DFT results

At the r²SCAN level, Sr4Au2AsP (P2/m, no. 10) shows a unit cell volume (8 atoms) of 255.8 Å³.

According to revPBE0, MgZnSeS (Pna2_1, no. 33) has a cell volume V of 374.2 Å³ and a number of formula units Z of 4.